We ran r²SCAN on YSc3O6 [Ia-3, #206] and found that its specific heat (300 K) is 0.612 J/g·K.